First-principles data

Calculations on WS2, doped with 10^20.65 cm⁻³ Ta, grown at 1100 °C with anion share 0.8 with VASP (PBEsol) (remark: an upper limit) yield a common logarithm of the compensating charge per cubic centimetre of 12.
Calculations on GaP:Zn (N_Zn = 10^17.24 cm⁻³, T_growth = 650 °C, anion share = 0.5) with HSE (33% exact exchange) defect energies in mass action (remark: an upper limit) yield a common logarithm of the compensating charge per cubic centimetre of 12.